According to r2SCAN, catamarcaite Cu6GeWS8 has a static dielectric constant κ of 8.0. At the r2SCAN level, GaTi4Si3Se4 in P-42m shows an incompressibility of 107 GPa. At the r2SCAN + SOC level, positive charge carriers (holes) in Ba2MgBi2 in Cmc21 (remark: The undoped crystal's own electrons and holes change the coefficient by 10 μV/K or more up to 10¹⁸ per cm³ at 600 K and up to 10¹⁹ at 900 K, and the second set's often at heavier doping and lower temperature too. Those values hang on the gap, and on giving electrons and holes the same relaxation time. r2SCAN usually makes a gap too narrow. HSE06 gives these bands a gap of 0.47 eV) shows a largest ratio of power factor to scattering time at 300 K with a thermopower of at least 100 μV/K in magnitude of 4.5 ×10¹⁰ W/(m K² s). According to r2SCAN, the (1 0 1) LuCu2 surface in Imma (terminated by 2 Cu over Lu) has a scalar surface stress ½ Tr f (positive if tensile) of 0.0 N/m. According to r2SCAN+rVV10, Sc2GeTe4 in C2/m has a zz component of the Sc electric-field-gradient tensor in its principal axis system of -0.41 ×10²¹ V/m², a Sc quadrupolar asymmetry parameter ηQ of 0.55, an absolute value of the nuclear quadrupole coupling constant of scandium of 2.18 MHz, a position of the highest-frequency peak in the scandium NQR spectrum of 0.452 MHz, a zz component of the Ge electric-field-gradient tensor in its principal axis system of 0.52 ×10²¹ V/m² and a Ge quadrupolar asymmetry parameter ηQ of 0.23. At the r2SCAN + SOC level, n-type conduction in Li4TaNb3O12 in R3 shows a (PF/τ)_max (300 K) of 25 ×10¹⁰ W/(m K² s), a (PF/τ)_max (600 K) of 38 ×10¹⁰ W/(m K² s) and a (PF/τ)_max (900 K) of 40 ×10¹⁰ W/(m K² s). At the r2SCAN level, HfTiRh2 in Cmcm shows a free-carrier plasma energy without interband screening of 4.47 eV, a lowest of the three principal unscreened plasma energies of 4.00 eV, an energy of the lowest plasmon mode of 11.77 eV, an αs (opaque sample) of 42 %, a T_vis of a 10 nm film of 28 % and a spectral width of the indefinite-permittivity range of 0.00 eV. According to r2SCAN+rVV10, Cs2GeSe4 in C2/m has a u_rms(Se) along a at 298 K of 0.146 angstrom, an RMS atomic displacement (Se, b axis, 298 K) of 0.170 angstrom and a Se c-axis RMS displacement at 298 K of 0.150 angstrom. According to r2SCAN+U, Tl2MgCr3F12 in R-3m has a DOS at the Fermi level (SOC included) of 0.24 per eV per atom. According to r2SCAN+rVV10, the Sc3InN(111) [Pm-3m]/SrMg2Bi2(0001) [P-3m1] interface has a minimum interfacial distance of 2.05 angstrom and a potential step due to the interface dipole of 1.09 eV. At the r2SCAN level, Al3Si5As3 in R3m shows a net magnetic moment μ of 0.00 μB per atom. At the r2SCAN level, RbLaNb2O7 in Imma shows an absolute value of the nuclear quadrupole coupling constant of lanthanum of 50.6 MHz, a position of the highest-frequency peak in the lanthanum NQR spectrum of 10.0 MHz, a zz component of the Nb electric-field-gradient tensor in its principal axis system of -3.00 ×10²¹ V/m², a Nb quadrupolar asymmetry parameter ηQ of 0.51, an absolute value of the nuclear quadrupole coupling constant of niobium of 23.2 MHz and a position of the highest-frequency peak in the niobium NQR spectrum of 3.79 MHz.